With Quantum ESPRESSO (PBE, equivalent core), we obtain for the Si(NH)–O–Si dimer capped with H (left) and OH (right) at a strain of +2% a core-level shift (CLS) of N 1s of -1.14 eV and a Si 2p core-level shift of the right atom of 1.81 eV.

Calculations on NC–Si(NH)–O–Si–Cl dimers at +1% strain with VASP (PBE, half hole) yield a core-level shift (CLS) of N 1s of -0.85 eV and a Si 2p core-level shift of the right atom of 1.61 eV.